1. V4O9 (No. 62): PBEsol+DMFT at 600 K magnetic-ion PDOS normalized to the total DOS at the poorer DMFT gap edge (0 when the gap is absent or determined by a wide band) 0.00 %
2. RhNb3O10 (Pm), double counting: following, bands: r2scan, kelvin: 600: r2SCAN+DMFT at 600 K magnetic-ion PDOS normalized to the total DOS at the poorer DMFT gap edge (0 when the gap is absent or determined by a wide band) 0.00 %
3. FeMn3Sc2 (No. 63), double counting: fixed, bands: pbesol, kelvin: 600: PBEsol+DMFT at 600 K with a fixed double counting magnetic-ion PDOS normalized to the total DOS at the poorer DMFT gap edge (0 when the gap is absent or determined by a wide band) 0.00 %
4. Ti5NiMg2N8 (No. 166): PBEsol+DMFT at 600 K with a fixed double counting magnetic-ion PDOS normalized to the total DOS at the poorer DMFT gap edge (0 when the gap is absent or determined by a wide band) 0.00 %
5. Ru2O5 (C2/c): r2SCAN+DMFT at 600 K magnetic-ion PDOS normalized to the total DOS at the poorer DMFT gap edge (0 when the gap is absent or determined by a wide band) 0.00 %
6. kagome Sn2Fe3, u: 7.6, double counting: fixed, bands: r2scan, kelvin: 600: r2SCAN+DMFT at 600 K with U = 7.6 eV and a fixed double counting magnetic-ion PDOS normalized to the total DOS at the poorer DMFT gap edge (0 when the gap is absent or determined by a wide band) 0.00 %